MACE-MPA-0 (machine-learned potential) predicts that Pb2SeS (P-4m2) has a unit cell volume of 154.6 Å³ and a number of formula units Z of 1.
DFT-PBE predicts that In6Pt2Te (I4/mmm) has a unit cell volume (Z = 2) of 473.4 Å³.
HSEsol predicts that B2 CoHf (Pm-3m) has a unit cell volume of 31.88 Å³, a number of formula units Z of 1 and a volume per atom of 15.94 Å³.
PET-MAD-S 1.6 (machine-learned potential) predicts that ScZn (Fd-3m) has a unit cell volume of 286.1 Å³ and a number of formula units Z of 8.
HSEsol gives PtRh2Ru (I-4m2) a unit cell volume of 107.9 Å³ and a number of atoms in the cell of 8.
r2SCAN+U gives FeLi3NbO5 (Cm) a unit cell volume of 191.2 Å³, a number of atoms in the cell of 20 and a volume per atom of 9.560 Å³.
DFT-r2SCAN gives CuNi2Sr2 (Immm) a unit cell volume (Z = 2) of 210.1 Å³.
HSE06+D3 gives CrGa3Te6 (P21/m) a unit cell volume of 574.0 Å³, a number of formula units Z of 2 and a volume per atom of 28.70 Å³.